formula, space group, case, functional, change of the cell's net moment with one Se atom added [μB]
C2 Ti1 Zr2, C2/m, Se_i, DFT-r2SCAN, 0.00